Within r2SCAN+U, Sr2MnAsO6 in I4/m is found to have a Sr-site V<sub>zz</sub> of -1.52 ×10²¹ V/m², an asymmetry parameter of the electric field gradient at Sr of 0.00, a Sr NQCC (absolute value) of 11.2 MHz, a highest pure quadrupole resonance frequency of strontium of 1.87 MHz, a Mn-site V<sub>zz</sub> of -1.97 ×10²¹ V/m² and an asymmetry parameter of the electric field gradient at Mn of 0.00.
Within r²SCAN, ZnPd<sub>9</sub>Nb<sub>2</sub> in P4/mmm is found to have an ε″ (interband, 3 eV) of 26 and an ε″ (interband, 5 eV) of 6.8.